Computed values

Task: estimate the r2SCAN result for YSr (P4/nmm, No. 129).
Answer: η_Q(Sr) 0.00 and η_Q(Y) 0.00